Simulation summary

Al2Se5 (space group I4/m), -2% uniaxial strain along [100] | r2SCAN+D4 | average high-frequency dielectric constant: 8.418 | isotropically averaged refractive index n(λ → ∞): 2.901
C16H16CaO5S (space group Cmc2_1, orthorhombic) | r2SCAN+rVV10 | electron band mass: 14.00 m_0
Ga3CoMg2 (space group Cmcm, orthorhombic) | r2SCAN meta-GGA | n(Co 3d) per atom summed over filled states: 8.1 | DOS-weighted average of E − E_F over occupied Co 3d states: -1.75 eV | n(Ga 4s) per atom summed over filled states: 1.2 | DOS-weighted average of E − E_F over occupied Ga 4s states: -7.05 eV | n(Ga 4p) per atom summed over filled states: 2.8 | DOS-weighted average of E − E_F over occupied Ga 4p states: -4.01 eV
IrZr (space group Cmcm, orthorhombic) | HSE06 hybrid DFT | DOS near E_F (about ±0.2 eV): 0.507 states/eV per atom
PtCaSi (space group P2_13, cubic), substitutional gallium impurity at the silicon site, sublattice concentration 1/16 | HSE06 hybrid DFT | DOS near E_F (about ±0.4 eV): 0.222 states/eV per atom
Al2Zn9La (space group I4_1/amd, tetragonal) | r2SCAN meta-GGA | cell volume per atom: 16.2 Å³ per atom
Al2Ca5P6 (space group Pbam, orthorhombic), substitutional silicon impurity at the phosphorus site, Wyck. 4h, x/a = 0.01, y/b = 0.41, z/c = 0.5 | r2SCAN with HSE06 band edges | trap level E_t − E_v (0/+): 0.20 eV | donor ionization energy (0/+): 0.99 eV | acceptor ionization energy (−/0): 0.69 eV | trap depth E_c − E_t (−/0): 0.51 eV
Li6CrH8 (space group Fm-3m) | r2SCAN meta-GGA | CIELAB lightness: 38 | a* coordinate in CIELAB color space: -8 | b* value: -2 | C* value in CIELAB color space: 8
BiAuRb2 (space group Cmcm, orthorhombic) | r2SCAN+rVV10 | main component V_zz of the EFG tensor at Rb: -1.22 ×10²¹ V/m² | asymmetry parameter of the electric field gradient at Rb: 0.41 | abs(C_Q) for Rb: 3.94 MHz | frequency of the uppermost Rb NQR line: 2.03 MHz | main component V_zz of the EFG tensor at Bi: -36.3 ×10²¹ V/m² | asymmetry parameter of the electric field gradient at Bi: 0.16
TcPbO4Cl (space group C2/m, monoclinic) | r2SCAN+rVV10 | cell volume per atom: 20.2 Å³ per atom
BaY4Si3O13 (space group P63) | HSE06 hybrid DFT | calculated band-gap energy: 6.24 eV
yttrium pentaphosphide (YP5) (space group P2_1/m, monoclinic), (10-1)-oriented surface, outermost layer 2 P, subsurface YP2, from the bulk band edges | HSE06 hybrid DFT | surface ionisation energy: 6.09 eV
ReNb2S4Se2 (space group P3m1, trigonal) | r2SCAN+D3(BJ) (remark: doubtful: a missing or small moment may come from starting with too little spin, or none) | electron spin polarization in an energy window around E_F: 14.62 %
PaLiK2Te4 (space group P2/m, monoclinic) | r2SCAN+rVV10 shifted to the HSE06 gap | calculated absorption edge offset above E_g: 0.13 eV | direct absorption edge (α = 10 μm⁻¹): 1.99 eV | direct absorption coefficient at 589 nm: 11 per μm | limiting efficiency of a 0.5-micrometre-thick solar cell based on the direct absorption spectrum: 25.3 %
Tl4SrBaTe4 (space group P2/m, monoclinic) | N12 | hole effective mass (harmonic mean over directions): 0.332 m_0
ZnNaCsO2 (space group C2/c, monoclinic) | DFT (PBEsol) | average high-frequency dielectric constant: 3.847 | isotropically averaged refractive index n(λ → ∞): 1.962
SnMg2GeN4 (space group Pmn2_1, orthorhombic), temperature: 600 K | r2SCAN meta-GGA | median free path of the heat carriers: 130 nm | κ-weighted median phonon speed: 3.7 km/s | median lifetime of the phonons responsible for heat conduction: 32 ps
In7AlSb8 (space group F-43m), at 300 K | r2SCAN+rVV10 | phonon frequency at which cumulative κ_lat reaches 50% of the total: 26 cm-1 | phonon frequency at which cumulative κ_lat reaches 90% of the total: 57 cm-1
TiHfK2O5 (space group Cmc2_1, orthorhombic) | r2SCAN meta-GGA | formation energy from the elements: -2.98 eV/atom
Ca3Tl4F10 (space group I4/mmm, tetragonal) | r2SCAN meta-GGA | first-neighbor distance r(Ca–F): 2.22 Å | first-neighbor distance r(Tl–F): 2.55 Å
W5Nb4 (100) surface (space group I4/mmm, tetragonal), slab thickness = 14.4 Å | HISS | calculated band-gap energy: 0.00 eV
AgLaBaSe2S (space group Cmcm, orthorhombic), substitutional strontium impurity at the silver site, in the growth environment that most promotes this defect | r2SCAN+rVV10 with HSE06 band edges | E_f(q = +1, E_F = E_VBM): 1.56 eV | E_f(q = 0, E_F = E_VBM): 3.82 eV
AlCsTe2 (space group C2/c, monoclinic) | r2SCAN+rVV10 | cell volume per atom: 40.0 Å³ per atom
W3Nb2Ta (space group P4/mmm, tetragonal) | r2SCAN meta-GGA | n(Ta 5d) per atom summed over filled states: 4.0 | DOS-weighted average of E − E_F over occupied Ta 5d states: -2.14 eV | n(Nb 4d) per atom summed over filled states: 4.3 | DOS-weighted average of E − E_F over occupied Nb 4d states: -2.09 eV | n(W 5d) per atom summed over filled states: 5.0 | DOS-weighted average of E − E_F over occupied W 5d states: -1.98 eV